Simulation summary

With r²SCAN+rVV10, we obtain for Sn$_{2}$Cd$_{2}$SbAs$_{3}$ [C2] a conventional cell volume of 471.8 Å³ and a number of formula units Z of 2.
With HSE, we obtain for IrMo$_{4}$Ti$_{5}$ [P4/mmm] a conventional cell volume (10 atoms) of 153.2 Å³ and a volume per atom of 15.32 Å³.
With r²SCAN, we obtain for SrB$_{2}$O$_{3}$F$_{2}$ [P2$_{1}$/c] a conventional cell volume (32 atoms) of 316.5 Å³.
Calculations on Ba$_{3}$As$_{5}$PN$_{8}$O$_{6}$ [P1] with SevenNet-0 (machine-learned potential) yield a conventional cell volume of 353.1 Å³ and a number of atoms in the cell of 23.
Calculations on Mg$_{3}$HgSTe$_{3}$ [Amm2] with HSE yield a conventional cell volume of 501.2 Å³ and a number of formula units Z of 2.
Calculations on Ca3BN4 [Cmmm] with GGA-PBEsol yield a conventional cell volume of 222.7 Å³, a number of formula units Z of 2 and a volume per atom of 13.92 Å³.
Calculations on InAlLa$_{2}$O$_{6}$ [R$\bar{3}$] with SevenNet-0 (machine-learned potential) yield a conventional cell volume (hexagonal axes) of 383.9 Å³ and a number of formula units Z of 3.
Calculations on Hf$_{2}$BiNaO$_{6}$ [R3] with r²SCAN yield a conventional cell volume (hexagonal axes) of 402.1 Å³, a number of formula units Z of 3 and a volume per atom of 13.40 Å³.
With GGA-PBEsol, we obtain for Ga$_{3}$Ir$_{2}$La$_{2}$ [C2/m] a conventional cell volume (14 atoms) of 280.3 Å³.
With r²SCAN, we obtain for GaInBeSe$_{4}$ [I$\bar{4}$] a conventional cell volume (Z = 2) of 337.4 Å³ and a volume per atom of 24.10 Å³.
Calculations on ScY$_{2}$Rb$_{3}$Te$_{6}$ [C2/m] with r²SCAN+rVV10 yield a conventional cell volume (24 atoms) of 858.0 Å³.
With r²SCAN, we obtain for Sn$_{2}$NiCoLa$_{6}$ [I4/mmm] a conventional cell volume (20 atoms) of 609.0 Å³ and a volume per atom of 30.45 Å³.
With PET-OMAD-S+D3(BJ) (machine-learned potential), we obtain for HgZn2S2Se [R3m] a conventional cell volume (hexagonal axes, 18 atoms) of 385.2 Å³.
With r²SCAN, we obtain for CaSrSi$_{4}$ [I$\bar{4}$m2] a conventional cell volume of 259.1 Å³ and a number of atoms in the cell of 12.
Calculations on V$_{2}$MnAg$_{6}$F$_{18}$ [P$\bar{1}$] with PBE+U yield a conventional cell volume of 427.9 Å³ and a number of atoms in the cell of 27.
Calculations on AsF$_{3}$ [Ama2] with HSE06+D3 yield a conventional cell volume of 273.7 Å³ and a number of formula units Z of 4.
With r²SCAN+U+rVV10, we obtain for Cs2VCl4F2 [C2/m] a conventional cell volume of 493.6 Å³ and a number of atoms in the cell of 18.
With TPSS, we obtain for BiSnSrBaO$_{6}$ [F$\bar{4}$3m] a conventional cell volume of 617.7 Å³ and a number of atoms in the cell of 40.
Calculations on LiAgHg2CdTe4 [P-42m] with r²SCAN+rVV10 yield a conventional cell volume of 278.3 Å³ and a number of atoms in the cell of 9.
With r²SCAN, we obtain for BiAgSeF$_{2}$ [Cmcm] a conventional cell volume of 434.6 Å³ and a number of formula units Z of 4.
Calculations on Al$_{2}$CuNiSi$_{2}$ [I$\bar{4}$2d] with r²SCAN yield a conventional cell volume (Z = 4) of 338.4 Å³.
Calculations on double perovskite AgTlCs$_{2}$Br$_{6}$ with r²SCAN yield a conventional cell volume (40 atoms) of 1388 Å³.
With GGA-PBEsol, we obtain for GaLaH$_{6}$ [R$\bar{3}$m] a conventional cell volume (hexagonal axes) of 215.6 Å³ and a number of atoms in the cell of 24.
Calculations on K4NaLiB2P4 [Cm] with DFT-LDA yield a conventional cell volume of 570.8 Å³ and a number of formula units Z of 2.